Computed values

We ran r²SCAN+rVV10 with HSE06 band edges on the tetragonal Cu₂ZnGeSe₄(101)/hexagonal WS₂(0001) interface and found that its valence offset (film less substrate) is -0.284 eV and its conduction offset (film less substrate) is -0.993 eV.
When the orthorhombic AlGaN₂(100) [wurtzite (11-20)]/cubic HfO₂(110) interface is calculated with r²SCAN+rVV10 with HSE06 band edges, the valence offset (film less substrate) is 1.62 eV and the conduction offset (film less substrate) is 0.57 eV.
When the trigonal Sm₂O₂S(0001)/zircon-type ZrSiO₄(100) interface is calculated with r²SCAN+rVV10 with HSE06 band edges (remark: 4f levels left out), the valence offset (film less substrate) is 1.92 eV and the conduction offset (film less substrate) is -0.641 eV.
When the tetragonal SrMoO₄(001)/cubic NaCl(100) interface is calculated with r²SCAN+rVV10 with HSE06 band edges, the valence offset (film less substrate) is 0.0179 eV and the conduction offset (film less substrate) is -1.49 eV.
When the trigonal BaMg₂P₂(0001)/monoclinic CaGa₄O₇(20-1) interface is calculated with r²SCAN+rVV10 with HSE06 band edges, the valence offset (film less substrate) is 2.81 eV and the conduction offset (film less substrate) is 0.0816 eV.
When Fm-3m CaF2(111) on I41/a CaWO4(101), fit 2 is calculated with r²SCAN+rVV10 with HSE06 band edges, the valence offset (film less substrate) is -2.22 eV and the conduction offset (film less substrate) is 1.69 eV.
We ran r²SCAN+rVV10 with HSE06 band edges on the cubic La₂Hf₂O₇(110)/cubic AlP(110) interface and found that its valence offset (film less substrate) is -2.21 eV and its conduction offset (film less substrate) is 1.43 eV.
When the tetragonal CuGaSe₂(110)/cubic GaP(110) interface is calculated with r²SCAN+rVV10, the valence offset (film less substrate) is 0.46 eV.
When the cubic BaO(100)/tetragonal Ba₃In₂O₆(001) interface is calculated with r²SCAN+rVV10 with HSE06 band edges, the valence offset (film less substrate) is 1.03 eV and the conduction offset (film less substrate) is 2.14 eV.
We ran r²SCAN+rVV10 with HSE06 band edges on the cuprite Cu₂O(110)/chalcopyrite CuAlTe₂(110) interface and found that its valence offset (film less substrate) is -0.280 eV and its conduction offset (film less substrate) is -0.438 eV.
We ran r²SCAN+rVV10 with HSE06 band edges on P4/nmm LaOCl(001) on P63/mmc WSe2(0001) and found that its valence offset (film less substrate) is -2.93 eV and its conduction offset (film less substrate) is 1.26 eV.
We ran r²SCAN+rVV10 with HSE06 band edges on F-43m InP(110) on P4/nmm LaOF(100) and found that its valence offset (film less substrate) is 2.83 eV and its conduction offset (film less substrate) is -2.18 eV.